triclinic Hg$_{2}$SnGeSb$_{3}$P (P1) was studied in PET-MAD-S 1.6 (machine-learned potential), where its heat of formation equals 0.06 eV per atom.

Within r2SCAN+rVV10, tetragonal La$_{4}$BiSe$_{3}$ (I4/mmm) is found to have a Fermi-level DOS including spin-orbit effects of 0.56 per eV per atom.

tetragonal Ni$_{5}$CuZn$_{4}$ (P4/mmm) was studied in r2SCAN, where its interband contribution to ε$_{2}$ at 0.5 eV equals 48, its interband contribution to ε$_{2}$ at 0.75 eV equals 37, its interband contribution to ε$_{2}$ at 1 eV equals 33, its interband contribution to ε$_{2}$ at 1.25 eV equals 29, its interband contribution to ε$_{2}$ at 1.5 eV equals 22 and its interband contribution to ε$_{2}$ at 2 eV equals 15.

Within r2SCAN+rVV10, monoclinic Na$_{2}$Si$_{2}$O$_{5}$ (P2/c) is found to have an incompressibility of 52 GPa.

Within r2SCAN+rVV10, monoclinic BaLaAuTe$_{3}$ (P2$_{1}$/m) is found to have a shortest Au–Te distance of 2.81 Å, a shortest La–Te distance of 3.14 Å and a shortest Ba–Te distance of 3.48 Å.

Within r2SCAN, orthorhombic Mg$_{6}$Pd$_{5}$Sn (Immm) is found to have a resistivity × MFP, worst axis of 13.9 ×10⁻¹⁶ Ω m².

Within r2SCAN, Y6Ag2Ge (P-62m) is found to have a DOS at E$_{F}$ of 0.67 per eV per atom.

Within PBEsol, monoclinic Li$_{6}$YLuAs$_{4}$ (C2/m) (+3% biaxial strain in (100), no Poisson relaxation) (remark: without LO-TO splitting) is found to have an ω$_{max}$(Γ) of 431 cm⁻¹.